First-principles data

Calculations on Hf2GaSb3 [P-4m2] (at 3 GPa) with PET-MAD-S 1.6 (machine-learned potential) yield a lowest optical phonon at the zone centre (negative if imaginary) of 71.62 cm⁻¹.
With r²SCAN, we obtain for Au$_3$PSSe$_3$ [Cm, No. 8] a lowest optical phonon at the zone centre (negative if imaginary) of 26.40 cm⁻¹.
Calculations on Hf$_2$GeAs$_3$ [P-4m2, No. 115] with SevenNet-0 (machine-learned potential) yield a lowest optical phonon at the zone centre (negative if imaginary) of 49.33 cm⁻¹.
With GGA-PBEsol, we obtain for Nb$_3$ZrSi$_2$Sn$_2$ [P-6m2, No. 187] a lowest optical phonon at the zone centre (negative if imaginary) of 49.26 cm⁻¹.
Calculations on MgCdHg$_4$Te$_6$ [P3m1, No. 156] with GGA-PBEsol yield a lowest optical phonon at the zone centre (negative if imaginary) of 14.69 cm⁻¹.
With GGA-PBEsol, we obtain for NiGe2 [Pnnm] a lowest optical phonon at the zone centre (negative if imaginary) of 60.78 cm⁻¹.
With HSE, we obtain for Ba$_3$BeN$_2$O [P4/mmm, No. 123] a lowest optical phonon at the zone centre (negative if imaginary) of 44.78 cm⁻¹.
Calculations on Ta4Se3S5 [P3m1] with HSE06+D3(BJ) yield a lowest optical phonon at the zone centre (negative if imaginary) of 103.7 cm⁻¹.
With GGA-PBEsol, we obtain for CuZn2Al6 [P-62m] a lowest optical phonon at the zone centre (negative if imaginary) of 80.49 cm⁻¹.
With PET-OMat-S (machine-learned potential), we obtain for YMoGe [P4/nmm, No. 129] a lowest optical phonon at the zone centre (negative if imaginary) of 88.90 cm⁻¹.
Calculations on lithium niobite (LiNbO$_2$) (under biaxial strain of +2% in the (10-10) plane, other dimensions fixed) with PET-OMat-S+D3(BJ) (machine-learned potential) yield a lowest optical phonon at the zone centre (negative if imaginary) of 54.66 cm⁻¹.
Calculations on HfNF [R-3m] with GGA-PBEsol yield a lowest optical phonon at the zone centre (negative if imaginary) of 115.7 cm⁻¹, a mean electronic relative permittivity of 5.500, a long-wavelength refractive index (mean over directions) of 2.345 and a birefringence (extraordinary less ordinary index) of -0.307.
Calculations on InAl$_3$P$_2$Sb$_2$ [P-4m2, No. 115] (in the InGa$_3$P$_2$Sb$_2$ lattice) with GGA-PBEsol yield a lowest optical phonon at the zone centre (negative if imaginary) of 52.88 cm⁻¹.
Calculations on HfZrPt$_{12}$In$_2$ [I4/mmm, No. 139] with MACE-MPA-0 (machine-learned potential) yield a lowest optical phonon at the zone centre (negative if imaginary) of 67.14 cm⁻¹.
Calculations on Y$_2$Ir$_2$Cu [Immm, No. 71] (ε_[010] = -1.5%, uniaxial) with HSE yield a lowest optical phonon at the zone centre (negative if imaginary) of 87.07 cm⁻¹.
With r²SCAN, we obtain for MgPb$_2$Ge$_2$S$_5$ [R3m, No. 160] a lowest optical phonon at the zone centre (negative if imaginary) of -84.40 cm⁻¹.
Calculations on In2AsN [P4/mmm] with r²SCAN yield a lowest optical phonon at the zone centre (negative if imaginary) of -186.9 cm⁻¹.
Calculations on Zr$_8$MgAl [P4/m, No. 83] with r²SCAN yield a lowest optical phonon at the zone centre (negative if imaginary) of 85.86 cm⁻¹.
With r²SCAN, we obtain for GaIn4P2As3 [Imm2] (+1% biaxial strain in the (001) plane) a lowest optical phonon at the zone centre (negative if imaginary) of 47.21 cm⁻¹.
Calculations on GaSc$_2$In$_3$N$_6$ [P3m1, No. 156] with GGA-PBEsol yield a lowest optical phonon at the zone centre (negative if imaginary) of 64.59 cm⁻¹, a mean electronic relative permittivity of 9.572, a mean lattice thermal conductivity at 300 K of 4.649 W/(m K), a lattice thermal conductivity across the c axis at 300 K of 5.165 W/(m K), a mean lattice thermal conductivity at 300 K with a single isotope of each element of 4.655 W/(m K) and a long-wavelength refractive index (mean over directions) of 3.094.
Calculations on AgGaSe$_2$ [P-4m2, No. 115] with r²SCAN yield a lowest optical phonon at the zone centre (negative if imaginary) of 36.61 cm⁻¹.
Calculations on Ag$_3$TaSe$_2$Te$_2$ [Cmm2, No. 35] with GGA-PBEsol yield a lowest optical phonon at the zone centre (negative if imaginary) of 38.29 cm⁻¹, a mean electronic relative permittivity of 6.670, a mean lattice thermal conductivity at 300 K of 2.460 W/(m K), a mean lattice thermal conductivity at 300 K with a single isotope of each element of 2.473 W/(m K) and a long-wavelength refractive index (mean over directions) of 2.583.
With MACE-MPA-0 (machine-learned potential), we obtain for Ba$_2$SrZr$_3$O$_9$ [P3m1, No. 156] a lowest optical phonon at the zone centre (negative if imaginary) of -105.2 cm⁻¹.
Calculations on CoPd$_3$ [P4/mmm, No. 123] with GGA-PBEsol yield a lowest optical phonon at the zone centre (negative if imaginary) of 114.8 cm⁻¹.
With r²SCAN, we obtain for ScIrGa2 [Cmcm] (at 4.5 GPa) a lowest optical phonon at the zone centre (negative if imaginary) of 64.35 cm⁻¹.
With r²SCAN, we obtain for LiZnPO$_4$ [I-4, No. 82] (ε_[100] = -1%, uniaxial) a lowest optical phonon at the zone centre (negative if imaginary) of 171.2 cm⁻¹, a mean electronic relative permittivity of 2.598 and a long-wavelength refractive index (mean over directions) of 1.612.
Calculations on IrIn6 [P4/mmm] with GGA-PBEsol yield a lowest optical phonon at the zone centre (negative if imaginary) of 32.16 cm⁻¹.
With HSE, we obtain for Ag2GaBO4 [I-4] (+0.75% biaxial strain in the (001) plane) a lowest optical phonon at the zone centre (negative if imaginary) of 74.80 cm⁻¹.
With vdW-DF-cx, we obtain for Sc2HfAu [P4/mmm] a lowest optical phonon at the zone centre (negative if imaginary) of 81.26 cm⁻¹.
Calculations on Al2ZnGeO6 [R3] (on the lattice of Sc2ZnGeO6) with SevenNet-0 (machine-learned potential) yield a lowest optical phonon at the zone centre (negative if imaginary) of 50.02 cm⁻¹.
With GGA-PBEsol, we obtain for Nb$_2$Re$_3$ [C2/m, No. 12] a lowest optical phonon at the zone centre (negative if imaginary) of 104.7 cm⁻¹.
With r²SCAN, we obtain for Cu$_2$CdSnSeSTe$_2$ [Cm, No. 8] a lowest optical phonon at the zone centre (negative if imaginary) of 46.39 cm⁻¹.